First-principles data

We ran r2SCAN on Li3Ga2 (space group No. 166) and found that its r2SCAN electron-phonon resistivity at 300 K in the lowest-resistivity direction is 11.17 μΩ cm. When Sc3Hf4N8 (space group No. 12) is calculated with r2SCAN, the r2SCAN electron-phonon resistivity at 300 K in the lowest-resistivity direction is 21.00 μΩ cm.